DFT results

Compound; Symmetry; Functional; Result
MnNiEu2O6; #14; r2SCAN+U; volume 11.1 Å³/atom
TiGa4O8; #12; r²SCAN; "bulk over shear modulus 2.17; longitudinal sound speed 7.30 km/s; transverse sound speed 3.90 km/s; mean sound speed 4.35 km/s; Debye temperature 580 K; minimum lattice thermal conductivity 1.7 W/(m K)"